Calculated properties

r²SCAN+U gives NaSr$_{3}$UO$_{6}$ in R$\bar{3}$c a field gradient Vzz (Na) of -0.59 ×10²¹ V/m², a field gradient's asymmetry (Na) of 0.00, a quadrupole coupling size (Na) of 1.48 MHz, a highest NQR line (Na) of 0.742 MHz, a field gradient Vzz (Sr) of 3.53 ×10²¹ V/m² and a field gradient's asymmetry (Sr) of 0.92.

DFT-r2SCAN predicts that CoAu$_{5}$ in P4/mmm has a states at Fermi level with spin-orbit coupling of 0.38 per eV per atom.

SevenNet-0 (machine-learned potential) gives Hg$_{2}$Cd$_{3}$S$_{4}$Te in R3m (+0.75% isotropic strain within the (10$\bar{1}$0) plane) a volume of 28 Å³/atom.

r²SCAN with HSE06 band edges gives the point defect V$_{\mathrm{Mg}}$ in CaMg$_{2}$N$_{2}$ in P$\bar{3}$m1 (in the growth environment that most promotes this defect) a formation energy with Fermi level in mid gap of 1.76 eV.

DFT-r2SCAN predicts that Au$_{4}$In$_{3}$Sb in Pmm2 has a states at the Fermi level of 0.32 per eV per atom.

DFT-r2SCAN gives CoNiAs$_{4}$ in P2/m a states at the Fermi level of 0.20 per eV per atom.

a calculation of effective masses (r²SCAN on HSE06+D3's structure, without spin-orbit coupling) gives NaLiTe in P4/nmm a distance from the electrons' edge to the other spin's of 0.00 eV, an electrons' distance to the next band at their edge of 0.28 eV, a holes' least distance to the next band, among the states near their edge of 0.00 eV, a hole mass in the lightest direction of 1.31 mₑ, a hole mass in the heaviest direction of 1.49 mₑ and a distance from the holes' edge to the other spin's of 0.00 eV.

r²SCAN+rVV10 predicts that La$_{3}$AlTiSe$_{7}$ in P6$_{3}$ has a nearest neighbours (Al–Se) of 2.36 Å, a nearest neighbours (Ti–Se) of 2.68 Å and a nearest neighbours (La–Se) of 3.00 Å.

r²SCAN + spin-orbit coupling predicts that electrons in the conduction band of LiH$_{2}$PO$_{4}$ in Pna2$_{1}$ has a Seebeck coefficient at 900 K (doping 1e+18 per cm³) of -561 μV/K, a Seebeck coefficient at 900 K (doping 1e+19 per cm³) of -364 μV/K and a Seebeck coefficient at 900 K (doping 1e+20 per cm³) of -178 μV/K.

DFT-r2SCAN gives La$_{3}$Pt$_{2}$Ga$_{3}$ in P$\bar{6}$2m a field gradient Vzz (La) of -7.08 ×10²¹ V/m², a quadrupole coupling size (La) of 35.2 MHz, a highest NQR line (La) of 7.53 MHz, a field gradient Vzz (Ga) of -4.79 ×10²¹ V/m² and a field gradient's asymmetry (Ga) of 0.17.

r²SCAN+rVV10 with HSE06 band edges gives a Cu (001) coating on β-NaFeO2-structured LiGaO$_{2}$ (010) an electron barrier of 1.68 eV.

SevenNet-0 (machine-learned potential) gives Sr$_{2}$ZnCdC$_{4}$N$_{8}$ in Amm2 a volume of 16 Å³/atom.